First-principles data

GGA-PBEsol predicts that MgCd₄Se₅ (I4̄) has a volume of 27.7 Å³ per atom.

optB86b-vdW predicts that YNiC2 (Amm2) has a volume of 12.0 Å³ per atom.